First-principles data

With DFT (r2SCAN), we obtain for IrInPdO6 (#163) a ⟨q_Bader⟩(Pd) of 1.53 e, a ⟨q_Bader⟩(In) of 2.03 e, a ⟨q_Bader⟩(Ir) of 2.08 e and a ⟨q_Bader⟩(O) of -0.94 e.
Calculations on Al2AuTi2 (#127) with DFT (r2SCAN) yield a density of states at the Fermi level of 0.34 per eV per atom.
With r²SCAN+U, we obtain for NbPuCsO6 (#74) an E_hull of 82 meV per atom and a ρ_calc of 6.09 g/cc.
Calculations on BiMnO5P (#2) (temperature: 300 K) with r²SCAN+U yield a lattice thermal conductivity along the a axis of 3.0 W m⁻¹ K⁻¹, a κ_lat (b axis) of 2.5 W m⁻¹ K⁻¹ and a c-axis lattice thermal conductivity of 3.0 W m⁻¹ K⁻¹.
Calculations on Ga4HfSc (#71) with DFT (r2SCAN) yield a G of 55.7 GPa, a Young's modulus of 142 GPa, a Poisson's ratio of 0.28, a ρ_calc of 8.10 g/cc, a bulk modulus −V(∂P/∂V) of 106 GPa and an elastic anisotropy (universal index) of 1.3.
With PBE0, we obtain for a defect pair of carbon at the oxygen position and tin at the indium position (C_{O}–Sn_{In}) in bixbyite diindium trioxide (#206) (remark: C_O–Sn_In(+7) has rearranged away from the named sites; C_O–Sn_In(+7) may not be converged; C_O–Sn_In(+5) may not be converged) a transition level ε(7+/5+) measured from the VBM of 0.92 eV.
With DFT (r2SCAN), we obtain for Ga2PdIrCa (#129) a plasma frequency of 4.45 eV, a √⟨v_F²⟩ of 6.27 ×10⁵ m/s, a bulk resistivity × electron mean free path of 16.1 ×10⁻¹⁶ Ω m², a smallest intraband plasma frequency of 4.20 eV, a largest principal plasma frequency of 4.57 eV and a ρλ product along the best axis of 14.8 ×10⁻¹⁶ Ω m².
Calculations on Al2TiSi (#119) (constrained to the ZrAl2Si lattice) with PBEsol+SOC yield a DOS within ~0.2 eV of E_F of 0.308 states/eV per atom and an average electron speed at the Fermi level of 2.864 10⁵ m/s.
Calculations on InCuPtMg (#216) with DFT (PBEsol) yield a lowest ω_opt(Γ) (< 0 if imaginary) of 87.70 cm⁻¹.
With r²SCAN + SOC, we obtain for SnHgCu2TeSe3 (#8) (remark: The undoped crystal's own electrons and holes change the coefficient by 10 μV/K or more up to 10²⁰ per cm³ at 300 K, up to 10²⁰ at 600 K and up to 10²⁰ at 900 K, and the second set's often at heavier doping and lower temperature too. Those values, of which some even have their sign reversed, hang on the overlap, and on giving electrons and holes the same relaxation time. r2SCAN can close a real gap) an intrinsic carrier concentration n_i at room temperature of 1.3e+19 cm^-3, an intrinsic carrier concentration n_i at T = 600 K of 2.9e+19 cm^-3 and an intrinsic carrier concentration n_i at T = 900 K of 5.6e+19 cm^-3.
Calculations on Ba6Ni5O15 (R32) (at 300 K) with r²SCAN+U yield a κ_L of 2.1 W m⁻¹ K⁻¹, an isotopically pure lattice thermal conductivity of 2.1 W m⁻¹ K⁻¹, a lattice thermal conductivity including grain-boundary scattering (100 nm grains) of 1.6 W m⁻¹ K⁻¹, a phonon thermal diffusivity D_ph of 0.88 mm²/s, a constant-volume volumetric heat capacity ρc_v of 2.36 MJ/(m³ K) and a heat-capacity-weighted relative anharmonic linewidth (% of phonon frequency) of 6.6.
Calculations on Au4Sr2Ge3Si (#115) with DFT (r2SCAN) yield a density of states at the Fermi level with spin-orbit coupling of 0.36 per eV per atom.
Calculations on TlMoF6 (C2/m) with r²SCAN+U yield a valence-band effective DOS at room temperature of 2.9e+20 cm^-3, an energy separation to the next valence band of the same spin of 1.73 eV and an energy offset to the valence-band maximum of the other spin channel of 1.51 eV.
Calculations on cobalt indate (CoIn2O4) (#227) with r²SCAN+U yield a vibrational free energy F_vib at T = 50 K of 60 meV per atom, a vibrational free energy F_vib at T = 100 K of 58 meV per atom, a vibrational free energy F_vib at T = 200 K of 49 meV per atom, a vibrational free energy F_vib at T = 298 K of 31 meV per atom, a vibrational free energy F_vib at T = 600 K of -59 meV per atom and a vibrational free energy F_vib at T = 1000 K of -236 meV per atom.
With DFT (r2SCAN), we obtain for AlBiGeO5 (#15) an electron effective mass m* of 0.95 mₑ.
Calculations on Y4GaTe3 (Cmmm) with r²SCAN+rVV10 yield an Y 4d PDOS at E_F (states/eV/Y atom) of 0.49, a Ga 4s PDOS at E_F (states/eV/Ga atom) of 0.002, a Ga 4p PDOS at E_F (states/eV/Ga atom) of 0.28, a Te 5s PDOS at E_F (states/eV/Te atom) of 0.003 and a Te 5p PDOS at E_F (states/eV/Te atom) of 0.069.
Calculations on InSe3 (P1) (at 600 K) with r²SCAN+rVV10 yield a median v_g (heat carriers, lowest-κ direction) of 1.0 km/s and a median phonon lifetime (heat-carrying modes, minimum-κ direction) of 11 ps.
With r²SCAN+rVV10 with HSE06 band edges, we obtain for O on Se's site in PdSe2 (P21/c) (in the growth that favours it most) a defect formation energy E^f for a mid-gap Fermi level of 1.06 eV.
With r²SCAN+rVV10 with HSE06 band edges, we obtain for the CoSi2 (111)–monolayer InSe interface (remark: this method failed a lab check: a barrier's change between two contacts, against spectra) a barrier height Φ_Bn of 0.656 eV and a barrier height Φ_Bp of 1.756 eV.
With DFT (r2SCAN), we obtain for a (10-10)-oriented surface of Ta6Mg3O11 (#164) (half a plane of O termination above MgO) an average surface stress (f_xx + f_yy)/2 (positive in tension) of -0.7 N/m.
Calculations on holes in the valence band of Ag2SiTe3 (#9) with r²SCAN + SOC (remark: The undoped crystal's own electrons and holes change the coefficient by 10 μV/K or more up to 10¹⁸ per cm³ at 600 K and up to 10¹⁹ at 900 K, and the second set's often at heavier doping and lower temperature too. Those values hang on the gap, and on giving electrons and holes the same relaxation time. r2SCAN usually makes a gap too narrow. HSE06 gives these bands a gap of 0.94 eV) yield a thermopower at room temperature for a doping level of 1e+18 cm⁻³ of 422 uV/K, a thermopower at room temperature for a doping level of 1e+19 cm⁻³ of 243 uV/K, a thermopower at room temperature for a doping level of 1e+20 cm⁻³ of 121 uV/K and a thermopower at room temperature for a doping level of 1e+21 cm⁻³ of 47 uV/K.
Calculations on Ga3AlSr6As8 (#1) with hybrid DFT (HSE06) yield a Sr3Ga2As4–Sr3Al2As4 mixing energy (C2/c endmembers as reference) of 0.126 meV per atom.
Calculations on the fcc Pd (110)/orthorhombic YFeO3 (001) interface with r²SCAN+rVV10 with HSE06 band edges (remark: this method failed a lab check: a barrier's change between two metals on one substrate) yield a barrier height Φ_Bn of 1.57 eV and a barrier height Φ_Bp of 2.06 eV.
Calculations on PuSrGe (#129) with DFT (r2SCAN) yield an imaginary dielectric function ε_2 (interband only) at 0.5 eV of 22, an imaginary dielectric function ε_2 (interband only) at 0.75 eV of 20, an imaginary dielectric function ε_2 (interband only) at 1 eV of 14, an imaginary dielectric function ε_2 (interband only) at 1.25 eV of 11, an imaginary dielectric function ε_2 (interband only) at 1.5 eV of 11 and an imaginary dielectric function ε_2 (interband only) at 2 eV of 9.9.